{"formula": "monoclinic Ra2BaNb2O8", "sg": "#15", "case": "(20-1) surface", "xc": "r²SCAN", "E_surf [J m⁻²]": 0.6}
{"formula": "CaMnF6", "sg": "R-3", "case": "(01-12) surface, ending in F over 2 F", "xc": "r2SCAN+U", "E_surf [J m⁻²]": 0.4}
{"formula": "LuCo4Ge2", "sg": "P42/mnm", "case": "(201) surface", "xc": "r²SCAN", "E_surf [J m⁻²]": 1.8}
{"formula": "Ca3YO4", "sg": "I4/mmm", "case": "(100) surface", "xc": "PBEsol", "E_surf [J m⁻²]": 0.7}
{"formula": "Hf3CN", "sg": "R3m", "case": "(01-18) surface", "xc": "r²SCAN", "E_surf [J m⁻²]": 2.0}
{"formula": "cubic GdCu", "sg": "#221", "case": "(111) surface, top layer half a layer of Cu, then Gd", "xc": "r²SCAN", "E_surf [J m⁻²]": 1.2}
{"formula": "MgNi2Cu3", "sg": "R-3m", "case": "(0001) surface, 18.8 Å film", "xc": "LDA", "remark": "doubtful: it includes the strain energy of another functional's geometry", "E_surf [J m⁻²]": 1.7}
{"formula": "NbS3-I", "sg": "#2", "case": "(001) surface", "xc": "r2SCAN+rVV10", "E_surf [J m⁻²]": 0.2}